1. Nb-Cu-Co-Al compound NbCu2CoAl2 in No. 51, uniaxial strain ∥ [010]: -2%: DFT (r2SCAN) largest Cu–ligand distance in the first coordination shell 3.123 angstrom, avg. transverse strain εT 0.833 %